First-principles data

Q: What does DFT (r2SCAN) give for CrPd₄Ag (Pmmm)?
A: The volume dependence of the magnetic moment, ∂ln m/∂ln V is 0.66 and the bulk modulus −V(∂P/∂V) is 154 GPa.

Q: What does DFT (r2SCAN) give for LaRhPdP2 (P4/nmm)?
A: The volume dependence of the magnetic moment, ∂ln m/∂ln V is 2.45 and the bulk modulus −V(∂P/∂V) is 142 GPa.

Q: What does DFT (r2SCAN) give for CrPt₆Ga (P4/mmm)?
A: The volume dependence of the magnetic moment, ∂ln m/∂ln V is 0.85 and the bulk modulus −V(∂P/∂V) is 238 GPa.

Q: What does DFT (r2SCAN) give for MoPt₉Al₂ (P4/mmm)?
A: The volume dependence of the magnetic moment, ∂ln m/∂ln V is 1.10 and the bulk modulus −V(∂P/∂V) is 254 GPa.

Q: What does DFT (r2SCAN) give for Fe₃Co (Imma)?
A: The volume dependence of the magnetic moment, ∂ln m/∂ln V is 0.45.

Task: estimate the DFT (r2SCAN) result for Ni₇ZnSb₂ (I4/mmm).
Answer: volume dependence of the magnetic moment, ∂ln m/∂ln V 3.00 and bulk modulus −V(∂P/∂V) 151 GPa

Task: estimate the DFT (r2SCAN) result for CoPd4Al5 (P4/mmm).
Answer: volume dependence of the magnetic moment, ∂ln m/∂ln V 1.71 and bulk modulus −V(∂P/∂V) 170 GPa

Q: What does DFT (r2SCAN) give for CrMn₂AlB₄ (Pmmm)?
A: The volume dependence of the magnetic moment, ∂ln m/∂ln V is 2.22 and the bulk modulus −V(∂P/∂V) is 146 GPa.

Q: What does DFT (r2SCAN) give for TiAu₄Zn₅ (P4/mmm)?
A: The volume dependence of the magnetic moment, ∂ln m/∂ln V is 1.12 and the bulk modulus −V(∂P/∂V) is 130 GPa.

Task: estimate the DFT (r2SCAN) result for YPd₃O₆ (Cmmm).
Answer: volume dependence of the magnetic moment, ∂ln m/∂ln V -0.37 and bulk modulus −V(∂P/∂V) 194 GPa

Task: estimate the DFT (r2SCAN) result for TiV₂Mo₂ (Cmcm).
Answer: volume dependence of the magnetic moment, ∂ln m/∂ln V 12.7 and bulk modulus −V(∂P/∂V) 196 GPa

Q: What does DFT (r2SCAN) give for ScCo₄Ga₃ (P4/mmm)?
A: The volume dependence of the magnetic moment, ∂ln m/∂ln V is 3.04 and the bulk modulus −V(∂P/∂V) is 149 GPa.

Q: What does DFT (r2SCAN) give for Hf₆Co₇Ga₁₆ (Fm3̄m)?
A: The volume dependence of the magnetic moment, ∂ln m/∂ln V is 8.66 and the bulk modulus −V(∂P/∂V) is 132 GPa.

Q: What does DFT (r2SCAN) give for PdRuO₄ (Cmmm)?
A: The volume dependence of the magnetic moment, ∂ln m/∂ln V is 0.98 and the bulk modulus −V(∂P/∂V) is 236 GPa.

Task: estimate the DFT (r2SCAN) result for Y₃Ga₃Al (C2/m).
Answer: volume dependence of the magnetic moment, ∂ln m/∂ln V 0.05 and bulk modulus −V(∂P/∂V) 76.2 GPa

Task: estimate the DFT (r2SCAN) result for FeRuAl₂ (P4/mmm).
Answer: volume dependence of the magnetic moment, ∂ln m/∂ln V 1.31 and bulk modulus −V(∂P/∂V) 176 GPa

Task: estimate the DFT (r2SCAN) result for Co2NiPt9 (P4/mmm).
Answer: volume dependence of the magnetic moment, ∂ln m/∂ln V 0.76 and bulk modulus −V(∂P/∂V) 245 GPa

Task: estimate the DFT (r2SCAN) result for Mn₂Al₃ (I4/mmm).
Answer: volume dependence of the magnetic moment, ∂ln m/∂ln V 0.84 and bulk modulus −V(∂P/∂V) 107 GPa

Q: What does DFT (r2SCAN) give for ScMg₂Sb (P4/mmm)?
A: The volume dependence of the magnetic moment, ∂ln m/∂ln V is 2.88 and the bulk modulus −V(∂P/∂V) is 56.8 GPa.

Task: estimate the DFT (r2SCAN) result for TaFeAs (Pnma).
Answer: volume dependence of the magnetic moment, ∂ln m/∂ln V 9.23

As measured, Y (P63/mmc) has a bulk modulus of 41 GPa (293 K, adiabatic).
Task: estimate the DFT (r2SCAN) result for Sm-type Y.
Answer: volume dependence of the magnetic moment, ∂ln m/∂ln V 0.42 and bulk modulus −V(∂P/∂V) 40.9 GPa

Q: What does DFT (r2SCAN) give for La₈Sc₂In (C2/m)?
A: The volume dependence of the magnetic moment, ∂ln m/∂ln V is 3.75 and the bulk modulus −V(∂P/∂V) is 29.7 GPa.

Q: What does DFT (r2SCAN) give for cubic CoSe₂?
A: The volume dependence of the magnetic moment, ∂ln m/∂ln V is 1.19 and the bulk modulus −V(∂P/∂V) is 92.0 GPa.

In experiments on ThSb (Pm-3m), the bulk modulus is 99 GPa (8-coordinate, high-pressure phase).
Task: estimate the r2SCAN+rVV10 result for ThSb (Pm3̄m).
Answer: volume dependence of the magnetic moment, ∂ln m/∂ln V 2.49 and bulk modulus −V(∂P/∂V) 84.9 GPa